Computed values

monoclinic hafnia, Ba_Hf-F_O pair
functional: HSE06 hybrid DFT
remark: the host may rearrange around Ba_Hf–F_O(+1); the host may rearrange around Ba_Hf(0)
binding energy of the complex ((Ba_Hf-F_O)• formed from Ba_Hf× + F_O•, positive = bound): 0.64 eV

Sn₃TiS₇Se (R3m, rhombohedral), +1% uniaxial deformation along [0001]
functional: r2SCAN meta-GGA
mean atomic volume: 23.5 Å^3/atom

La₂PS (Pmmn, orthorhombic)
functional: r²SCAN+rVV10
width of the photon-energy range with hyperbolic dispersion: 0.00 eV
absorptive part ε2 of the interband dielectric function averaged from 800 to 2500 nm: 1.1

V3FeRu4 (R-3m)
functional: r²SCAN with spin–orbit coupling
MAE density: 0.27 MJ/m³
magnetic anisotropy ΔE: 0.090 meV per magnetic atom
anisotropy field: 2.1 T
magnetic hardness parameter: 1.81
BH_max limit: 20 kJ/m³
total spin magnetisation (μ₀M_spin): 0.32 T

Rh5Pt3 (P4/mmm)
functional: r2SCAN meta-GGA
logarithmic derivative of the magnetic moment with respect to volume: 14.0
modulus of hydrostatic compression: 269 GPa

GaZrSc₂ (P4/mmm, tetragonal)
functional: r2SCAN meta-GGA
electric field gradient (EFG) Vzz at scandium nuclei: -0.92 ×10²¹ V/m²
electric field gradient asymmetry η at the scandium nucleus: 0.00
absolute value of the nuclear quadrupole coupling constant of scandium: 4.90 MHz
highest Sc NQR frequency: 1.05 MHz
electric field gradient (EFG) Vzz at zirconium nuclei: 4.19 ×10²¹ V/m²
electric field gradient asymmetry η at the zirconium nucleus: 0.00

PtCaAs₂O₈ (C2/m, monoclinic), biaxially strained by +2% in the (001) plane
functional: r²SCAN+SOC
mean atomic volume: 13.3 Å^3/atom

Zr₂HfCa₃N₆ (C2/m, monoclinic), holes
functional: r²SCAN with spin–orbit coupling
remark: The undoped crystal's own electrons and holes change the coefficient by 10 μV/K or more up to 10¹⁸ per cm³ at 900 K, and the second set's often at heavier doping and lower temperature too. Those values hang on the gap, and on giving electrons and holes the same relaxation time. r2SCAN usually makes a gap too narrow. HSE06 gives these bands a gap of 1.38 eV
max. power factor/τ (Seebeck magnitude ≥ 100 μV/K, T = 600 K): 17 ×10¹⁰ W/(m K² s)

Al₃Zr₂Hf₂ (P6/mmm, hexagonal), Ta_Zr, 1-in-12 replacement
functional: r²SCAN+SOC
remark: doubtful: it includes the strain energy of another functional's geometry
ΔE_sub: 0.76 eV

C11H14N2O5 (P21)
functional: r²SCAN+rVV10
bulk elastic modulus: 12 GPa

ScCoPd2 (P4/mmm)
functional: GGA-PBEsol
magnetic moment per atom: 0.39 μ_B/atom

Al₄Cu₂Ca₃ (C2/m, monoclinic)
functional: r2SCAN meta-GGA
modulus of rigidity: 23.6 GPa
Young's modulus: 61.6 GPa
Poisson coefficient: 0.31
theoretical density: 3.00 g/cc
modulus of hydrostatic compression: 50.5 GPa
AU: 2.1

Sn₂MgScLa (I-4m2, tetragonal)
functional: r2SCAN meta-GGA
product of resistivity and electron mean free path along the least favourable axis: 43.7 ×10⁻¹⁶ Ω m²

CoGaB₂O₆ (R-3, rhombohedral)
functional: r²SCAN+U
elastic stiffness C15: 12.4 GPa

Al₄Au₃CuBa₂ (P-4m2, tetragonal)
functional: r2SCAN meta-GGA
width of the photon-energy range with hyperbolic dispersion: 0.00 eV
absorptive part ε2 of the interband dielectric function averaged from 800 to 2500 nm: 39

GaIrRuTa (I-4m2, tetragonal)
functional: r2SCAN meta-GGA
density of states at the Fermi energy including spin-orbit interaction: 0.26 per eV per atom